| Formula | Symmetry | System | Theory | Calculated E$_{g}$ [eV] |
|---|---|---|---|---|
| BaSiC | P2 | - | DFT (r2SCAN) | 0.85 |
| Al$_{5}$BN$_{6}$ | P31m | +3% uniaxial strain along [0001], other dimensions held | DD-RSH-CAM | 6.48 |